At the r2SCAN level, YSc2O4 (Cmcm) shows an E_hull of 32 meV atom⁻¹, a cohesive energy (E_coh) of 7.01 eV per atom, a N(E_F) of 0.14 per eV per atom, a bare electronic specific heat coefficient γ of 2.38 mJ/(mol K²) and a density ρ of 4.86 g/cm³.
According to r2SCAN+rVV10, amorphous Zn40In28Hf18Ge14 oxide (remark: a learned potential made the glass) has a vibrational entropy at 300 K of 2.65 k_B per atom and a ZPVE of 63.6 meV atom⁻¹.
According to r2SCAN, Ba3MgIr2O9 (P-3m1, #164) has a phonon contribution to the entropy (T = 50 K) of 24 J/(mol K), a phonon contribution to the entropy (T = 100 K) of 92 J/(mol K), a phonon contribution to the entropy (T = 200 K) of 231 J/(mol K), a phonon contribution to the entropy (T = 298 K) of 344 J/(mol K), a phonon contribution to the entropy (T = 600 K) of 576 J/(mol K) and a phonon contribution to the entropy (T = 1000 K) of 760 J/(mol K).
According to r2SCAN, TaNb2Ir (P42/mmc, #131) has an E_hull of 0.0 meV atom⁻¹, a cohesive energy (E_coh) of 7.49 eV per atom, a N(E_F) of 0.46 per eV per atom, a bare electronic specific heat coefficient γ of 4.32 mJ/(mol K²), a density ρ of 13.62 g/cm³ and an E_form (SOC) of -0.524 eV per atom.
At the r2SCAN level, Sr3CuGe3 (C2/m, #12) shows an E_hull of 18 meV atom⁻¹, a cohesive energy (E_coh) of 3.59 eV per atom, a N(E_F) of 0.33 per eV per atom, a bare electronic specific heat coefficient γ of 5.39 mJ/(mol K²) and a density ρ of 4.90 g/cm³.
According to r2SCAN, Au13Ga2 (P-1) has an E_hull of 34 meV atom⁻¹, a cohesive energy (E_coh) of 3.37 eV per atom, a N(E_F) of 0.29 per eV per atom, a bare electronic specific heat coefficient γ of 10.2 mJ/(mol K²), a density ρ of 16.65 g/cm³ and an E_form (SOC) of -0.027 eV per atom.
According to r2SCAN, CaRh6Zn5 (Immm, #71) has an E_hull of 87 meV atom⁻¹, a cohesive energy (E_coh) of 3.88 eV per atom, a N(E_F) of 0.51 per eV per atom, a bare electronic specific heat coefficient γ of 14.5 mJ/(mol K²) and a density ρ of 9.60 g/cm³.
At the PBEsol+DMFT level, Ni2GaS3 (Cm, #8) (Imm2 ordering) shows a Sommerfeld coefficient γ of 25.014 mJ/(mol K²).
At the r2SCAN level, TiCoPt (Cmcm, #63) shows an E_hull of 59 meV atom⁻¹, a cohesive energy (E_coh) of 5.64 eV per atom, a N(E_F) of 0.54 per eV per atom, a bare electronic specific heat coefficient γ of 3.84 mJ/(mol K²), a density ρ of 12.15 g/cm³ and an E_form (SOC) of -0.606 eV per atom.
According to r2SCAN, Tb3Ni13B2 (P6/mmm, #191) has an E_hull of 3 meV atom⁻¹, a N(E_F) of 0.52 per eV per atom, a bare electronic specific heat coefficient γ of 22.0 mJ/(mol K²), a density ρ of 9.30 g/cm³ and a non-4f contribution to the total magnetic moment of 0.00 μB per formula unit.
According to r2SCAN, HfTiMn2 (P4/mmm, #123) has an E_hull of 111 meV atom⁻¹, a cohesive energy (E_coh) of 4.41 eV per atom, a N(E_F) of 1.31 per eV per atom, a bare electronic specific heat coefficient γ of 12.32 mJ/(mol K²), a density ρ of 8.57 g/cm³ and an E_form (SOC) of -0.041 eV per atom.
According to r2SCAN+rVV10, Ba14Cu2In4N7 (P2/m, #10) has an E_hull of 51 meV atom⁻¹, a cohesive energy (E_coh) of 3.67 eV per atom, a N(E_F) of 0.15 per eV per atom, a bare electronic specific heat coefficient γ of 9.7 mJ/(mol K²) and a density ρ of 5.52 g/cm³. Experiment gives Ba14Cu2In4N7 (monoclinic, C2/m) a density of 5.481 g/cm³ (single crystal, from X-ray cell).